Computed values

Q: What does DFT-r2SCAN give for cubic Ta₂WFe (space group #225)?
A: The hull distance is 87 meV/atom, the E_coh per atom is 7.15 eV per atom, the density of states at the Fermi level is 0.58 per eV per atom, the Sommerfeld parameter γ from the bare DOS at EF is 5.44 mJ/(mol K²), the mass density is 15.96 g/cm^3 and the ΔHf (incl. SOC) is -0.009 eV per atom.

Task: estimate the DFT-r2SCAN result for hexagonal LaRh₆SiAs₃ (space group #187).
Answer: hull distance 0.0 meV/atom, E_coh per atom 5.40 eV per atom, density of states at the Fermi level 0.48 per eV per atom, Sommerfeld parameter γ from the bare DOS at EF 12.4 mJ/(mol K²) and mass density 9.78 g/cm^3

Task: estimate the DFT-r2SCAN result for rhombohedral SrCr₆S₈ (space group #148).
Answer: hull distance 29 meV/atom, E_coh per atom 4.22 eV per atom, density of states at the Fermi level 0.09 per eV per atom, Sommerfeld parameter γ from the bare DOS at EF 3.0 mJ/(mol K²) and mass density 3.85 g/cm^3

Q: What does DFT-r2SCAN give for hexagonal Zr₅Al₃ (space group #193)?
A: The hull distance is 61 meV/atom, the E_coh per atom is 5.29 eV per atom, the density of states at the Fermi level is 0.97 per eV per atom, the Sommerfeld parameter γ from the bare DOS at EF is 18.32 mJ/(mol K²) and the mass density is 5.35 g/cm^3.
Measurements on Zr5Al3 (phase not stated) find a density of 5.392 g/cm³ (X-ray density).

Q: What does r²SCAN+rVV10 give for monoclinic indium(III) telluride (In2Te3) (space group #12)?
A: The hull distance is 76 meV/atom, the E_coh per atom is 2.90 eV per atom, the density of states at the Fermi level is 0.14 per eV per atom, the Sommerfeld parameter γ from the bare DOS at EF is 1.65 mJ/(mol K²), the mass density is 6.26 g/cm^3 and the ΔHf (incl. SOC) is -0.344 eV per atom.
In experiments on In2Te3 (F-43m), the cohesive energy is 2.72 eV per atom (heats of formation). In experiments on In2Te3 (cubic, F-43m), the density is 5.75 g/cm³ (298 K) and the formation enthalpy is -191.6 kJ/mol (298 K).

Q: What does r²SCAN+rVV10 give for LaCeAg2Sb4 (space group P4mm)?
A: The hull distance is 0.0 meV/atom, the E_coh per atom is 4.09 eV per atom, the density of states at the Fermi level is 0.37 per eV per atom, the Sommerfeld parameter γ from the bare DOS at EF is 7.04 mJ/(mol K²), the mass density is 7.88 g/cm^3 and the ΔHf (incl. SOC) is -0.826 eV per atom.

Q: What does DFT-r2SCAN give for hexagonal Zr₄SnC₂Bi (space group #187)?
A: The hull distance is 22 meV/atom, the E_coh per atom is 6.25 eV per atom, the density of states at the Fermi level is 0.44 per eV per atom, the Sommerfeld parameter γ from the bare DOS at EF is 8.32 mJ/(mol K²), the mass density is 8.05 g/cm^3 and the ΔHf (incl. SOC) is -0.803 eV per atom.

Q: What does DFT-r2SCAN give for tetragonal CuAs₂O₆ (space group #136)?
A: The hull distance is 96 meV/atom, the E_coh per atom is 4.03 eV per atom, the density of states at the Fermi level is 0.10 per eV per atom, the Sommerfeld parameter γ from the bare DOS at EF is 2.25 mJ/(mol K²) and the mass density is 5.95 g/cm^3.

Task: estimate the DFT-r2SCAN result for monoclinic La₂PtZn₂ (space group #12).
Answer: hull distance 54 meV/atom, E_coh per atom 3.99 eV per atom, density of states at the Fermi level 0.84 per eV per atom, Sommerfeld parameter γ from the bare DOS at EF 9.85 mJ/(mol K²), mass density 8.12 g/cm^3 and ΔHf (incl. SOC) -0.688 eV per atom

Task: estimate the DFT-r2SCAN result for hexagonal LaRh₃Pt₂ (space group #191).
Answer: hull distance 33 meV/atom, E_coh per atom 5.84 eV per atom, density of states at the Fermi level 0.74 per eV per atom, Sommerfeld parameter γ from the bare DOS at EF 10.38 mJ/(mol K²), mass density 12.98 g/cm^3 and ΔHf (incl. SOC) -0.561 eV per atom

Q: What does DFT-r2SCAN give for tetragonal BaPd₂In₂ (space group #139)?
A: The hull distance is 41 meV/atom, the E_coh per atom is 3.66 eV per atom, the density of states at the Fermi level is 0.40 per eV per atom, the Sommerfeld parameter γ from the bare DOS at EF is 4.70 mJ/(mol K²) and the mass density is 7.58 g/cm^3.

Task: estimate the DFT-r2SCAN result for tetragonal MoPd₅Au₂ (space group #139).
Answer: hull distance 23 meV/atom, E_coh per atom 4.20 eV per atom, density of states at the Fermi level 0.62 per eV per atom, Sommerfeld parameter γ from the bare DOS at EF 11.76 mJ/(mol K²), mass density 13.63 g/cm^3 and ΔHf (incl. SOC) -0.076 eV per atom

Q: What does DFT-r2SCAN give for tetragonal TiNbMoZn (space group #99)?
A: The hull distance is 37 meV/atom, the E_coh per atom is 4.71 eV per atom, the density of states at the Fermi level is 0.86 per eV per atom, the Sommerfeld parameter γ from the bare DOS at EF is 8.16 mJ/(mol K²) and the mass density is 7.83 g/cm^3.

Q: What does DFT-r2SCAN give for hexagonal Ca₂Mo₃As₃ (space group #187)?
A: The hull distance is 0.0 meV/atom, the E_coh per atom is 4.46 eV per atom, the density of states at the Fermi level is 0.14 per eV per atom, the Sommerfeld parameter γ from the bare DOS at EF is 2.72 mJ/(mol K²) and the mass density is 5.87 g/cm^3.

Task: estimate the DFT-r2SCAN result for tetragonal vanadium monoboride (VB) (space group #141).
Answer: hull distance 11 meV/atom, E_coh per atom 6.34 eV per atom, density of states at the Fermi level 0.32 per eV per atom, Sommerfeld parameter γ from the bare DOS at EF 1.52 mJ/(mol K²) and mass density 5.72 g/cm^3
In the lab, VB (Cmcm) shows a density of 5.6 g/cm³ (specific gravity).

Task: estimate the DFT-r2SCAN result for orthorhombic LaMgPd₂In₄ (space group #38).
Answer: hull distance 42 meV/atom, E_coh per atom 3.54 eV per atom, density of states at the Fermi level 0.40 per eV per atom, Sommerfeld parameter γ from the bare DOS at EF 7.52 mJ/(mol K²) and mass density 7.74 g/cm^3

Q: What does DFT-r2SCAN give for Na2SrSn4 (space group C2/c)?
A: The hull distance is 16 meV/atom, the E_coh per atom is 2.83 eV per atom, the density of states at the Fermi level is 0.08 per eV per atom, the Sommerfeld parameter γ from the bare DOS at EF is 1.33 mJ/(mol K²), the mass density is 4.76 g/cm^3 and the ΔHf (incl. SOC) is -0.408 eV per atom.

Q: What does DFT-r2SCAN give for Y3PtGa3Si2 (space group P-62m)?
A: The hull distance is 102 meV/atom, the E_coh per atom is 4.85 eV per atom, the density of states at the Fermi level is 0.41 per eV per atom, the Sommerfeld parameter γ from the bare DOS at EF is 8.64 mJ/(mol K²), the mass density is 6.96 g/cm^3 and the ΔHf (incl. SOC) is -0.859 eV per atom.

Task: estimate the DFT-r2SCAN result for ZrCo4P2 (space group P42/mnm).
Answer: hull distance 73 meV/atom, E_coh per atom 5.17 eV per atom, density of states at the Fermi level 0.53 per eV per atom, Sommerfeld parameter γ from the bare DOS at EF 8.82 mJ/(mol K²) and mass density 7.70 g/cm^3

Q: What does DFT-r2SCAN give for Au5In2Ge (space group P1)?
A: The hull distance is 67 meV/atom, the E_coh per atom is 3.30 eV per atom, the density of states at the Fermi level is 0.31 per eV per atom, the Sommerfeld parameter γ from the bare DOS at EF is 5.76 mJ/(mol K²), the mass density is 13.53 g/cm^3 and the ΔHf (incl. SOC) is -0.077 eV per atom.

Q: What does DFT-r2SCAN give for orthorhombic HoAu₃ (space group #59) (remark: 4f levels left out)?
A: The hull distance is 0.0 meV/atom, the density of states at the Fermi level is 0.32 per eV per atom, the Sommerfeld parameter γ from the bare DOS at EF is 2.96 mJ/(mol K²), the mass density is 16.1 g/cm^3 and the ΔHf (incl. SOC) is -0.784 eV per atom.

Task: estimate the DFT-r2SCAN result for cubic CoSe2 (space group Pa-3).
Answer: hull distance 10 meV/atom, E_coh per atom 3.59 eV per atom, density of states at the Fermi level 0.26 per eV per atom, Sommerfeld parameter γ from the bare DOS at EF 1.86 mJ/(mol K²) and mass density 7.07 g/cm^3
In the lab, it shows a Sommerfeld coefficient of 18 mJ/(mol K²) (pyrite, single crystal) and a density of 7.1618 g/cm³ (300 K).

Q: What does DFT-r2SCAN give for tetragonal CaZn₂GaSi (space group #119)?
A: The hull distance is 89 meV/atom, the E_coh per atom is 2.80 eV per atom, the density of states at the Fermi level is 0.21 per eV per atom, the Sommerfeld parameter γ from the bare DOS at EF is 2.40 mJ/(mol K²) and the mass density is 4.90 g/cm^3.

Q: What does DFT-r2SCAN give for Sc4FeCo (space group P4/mmm)?
A: The hull distance is 45 meV/atom, the E_coh per atom is 4.35 eV per atom, the density of states at the Fermi level is 0.67 per eV per atom, the Sommerfeld parameter γ from the bare DOS at EF is 9.48 mJ/(mol K²) and the mass density is 4.20 g/cm^3.